{"formula": "trigonal BaGaIO6", "sg": "P312, no. 149", "xc": "r²SCAN + SOC", "band gap Eg including spin-orbit coupling (r2SCAN) [eV]": 3.29}
{"formula": "GaSb (gallium antimonide)", "case": "Br_i diffusion, +1 charge state", "xc": "RPA+ on HSE06's orbitals", "remark": "The final single points moved r2SCAN's barrier by -0.14 eV, so it depends on the k-points, or on which electronic state a run finds; not checked against measurements", "migration barrier in all three dimensions [eV]": 1.18}
{"formula": "GaP (gallium phosphide)", "case": "diffusion of the Sc_Ga-V_Ga complex, -3 charge state", "xc": "HSE06 hybrid DFT", "energy barrier for three-dimensional migration [eV]": 2.16, "highest TS energy among impurity hops [eV]": 0.37}
{"formula": "rhombohedral Zr2Ti3Ru", "sg": "R-3m, no. 166", "xc": "r2SCAN meta-GGA", "principal EFG component Vzz at the Zr site [×10²¹ V/m²]": 10.8, "quadrupole asymmetry parameter for zirconium": 0.00, "magnitude of e²qQ/h at the Zr site [MHz]": 45.9, "position of the highest-frequency peak in the zirconium NQR spectrum [MHz]": 13.8, "principal EFG component Vzz at the Ti site [×10²¹ V/m²]": 2.16, "quadrupole asymmetry parameter for titanium": 0.90}